Task: estimate the r2SCAN result for O₇Si₂SrTi (space group Cmcm, #63) (at 300 kelvin).
Answer: cubic force at classical thermal amplitudes (% of harmonic) 14, percentage contribution of four-phonon processes to the scattering of heat-carrying phonons 17 and Wigner coherence term as a percentage of total κL 13

Q: What does r2SCAN give for Al₃Ir₃Mn₂ (space group P4/mmm, #123)?
A: The density is 11.57 g cm⁻³, the E_compound − E_competing phases is 19 meV/atom, the energy of cohesion is 5.60 eV atom⁻¹ and the density of states at the Fermi level is 0.26 per eV per atom.

Task: estimate the r2SCAN result for AuPtSr₂ (space group P4/mmm, #123).
Answer: ab-plane electron-phonon resistivity at 300 K 13.29 uOhm cm, ρph(300 K) along c 14.46 uOhm cm, electron-phonon coupling constant λ 0.274 and mean free path le of conduction electrons at 300 K 12.69 nm

Task: estimate the r2SCAN+U result for the monoclinic lanthanum nickel manganite(101̄) surface (outermost layer O, subsurface O and O, from the bulk band edges).
Answer: surface ionization potential 5.9 eV

Task: estimate the rVV10 result for diindium pentatelluride (In₂Te₅) (space group C2/m, #12).
Answer: frequency of the lowest Γ-point optical mode (negative values denote imaginary frequencies) 33.37 1/cm

Q: What does r2SCAN give for Bi₃C₂Sc₆ (space group I4/mmm, #139)?
A: The real dielectric function ε1(633 nm) is 12 and the imaginary dielectric function ε2(633 nm) is 11.

Q: What does r2SCAN give for a carbon self-interstitial next to magnesium at a substitutional site (Cᵢ–Mg_C) in carbon (C) (space group Fd3̄m, #227)?
A: The E(2-/-) - E_VBM is 3.96 eV.

Task: estimate the r2SCAN+rVV10 with HSE06 band edges result for a cadmium vacancy (V_Cd) in ordered Mg₀.₂Cd₀.₈S (space group R3m, #160) (Wyckoff site 3a, x = 0, y = 0, z = 0.8) (remark: further charges may be stable).
Answer: E_ZPL (electron capture, initial charge -1) 1.12 eV, relaxation energy E_rel (electron capture, initial charge -1) 0.49 eV, average phonon energy ⟨ħω⟩ for electron trapping at a defect of charge -1 19 meV, lower-bound Huang-Rhys factor for capture of an electron by the defect with charge -1 25.3, classical barrier for electron capture by multiphonon emission at a center of charge -1 0.20 eV and emission peak energy for radiative electron capture in charge state -1 0.63 eV

Q: What does r2SCAN give for CaIrNi (space group Imma, #74)?
A: The R at 589 nm is 64.79 %, the refractive index n (λ = 589 nm) is 2.361, the k at 589 nm is 3.940, the refractive index n (λ = 193 nm) is 1.364 and the k at 193 nm is 1.733.

Q: What does HSE06 give for SnSi6C (space group Pm) (-2.25% biaxial strain in the (100) plane)?
A: The calculated electronic band gap is 0.0 eV.

Task: estimate the r2SCAN+rVV10 result for ZrP2Se (space group Pm).
Answer: Zr 4d partial density of states at the Fermi level per eV per Zr atom 0.074, P 3p partial density of states at the Fermi level per eV per P atom 0.047 and Se 4p partial density of states at the Fermi level per eV per Se atom 0.019

Task: estimate the PBEsol result for AuNi₃Sn₂ (space group P6₃/mmc, #194).
Answer: V/N 16 Å3/atom

Q: What does r2SCAN give for Sr2Ni5Ga4 (space group Fmmm)?
A: The electric field gradient Vzz at Sr is -4.86 ×10²¹ V/m², the Sr quadrupolar asymmetry parameter ηQ is 0.80, the magnitude of CQ(Sr) is 35.8 MHz, the highest zero-field quadrupole resonance frequency of the Sr nuclei is 5.65 MHz, the electric field gradient Vzz at Ga is -8.28 ×10²¹ V/m² and the Ga quadrupolar asymmetry parameter ηQ is 0.43.

Q: What does an independent-particle absorption spectrum (r2SCAN+U) give for trivanadium heptoxide (V₃O₇) (space group C2/c, #15)?
A: The maximum theoretical power conversion efficiency (PCE) of a solar absorber layer 100 nm thick is 4.9 %.

Q: What does r2SCAN give for amorphous Si58Y42 oxynitride with 27% N (remark: a learned potential made the glass)?
A: The formation energy per atom is -2.756 eV atom⁻¹.

Task: estimate the r2SCAN+rVV10 and r2SCAN result for ordered Sb₂Se₁.₅S₁.₅ (space group Pmc2₁, #26).
Answer: Fröhlich coupling constant α for electrons 1.20, electron polaron stabilization energy 25 meV and average ħω_LO 21 meV